LDA (VWN) predicts that Mn2RuGa3 (P4/mmm) has a density of states within about 0.4 eV of the Fermi energy of 0.798 states/eV per atom and a largest single-site spin moment (m_max) of 2.631 Bohr magnetons. r²SCAN+rVV10 predicts that a random mixed crystal of Bi2Ge0.5Mn0.5Te4 (R-3m) has a mean abs. μ_spin in Mn spheres of 4.45 Bohr magnetons.